{"compound": "Cu3V(PO4)4", "space_group": "Pm", "method": "DFT (r2SCAN)", "spin polarisation of the current [%]": -100}